Computed values

r²SCAN+rVV10 run on Ge4AsTe5 (Imm2) finished: total magnetic moment per atom = 0.00 μ_B/atom
r²SCAN+D4 run on WOCl₄ (P4, tetragonal) finished: total magnetic moment per atom = 0.00 μ_B/atom
r²SCAN run on BaBO₂Cl (P2₁, monoclinic) finished: total magnetic moment per atom = 0.00 μ_B/atom
r²SCAN run on TiTc₃ (Fm-3m, cubic) finished: total magnetic moment per atom = 0.00 μ_B/atom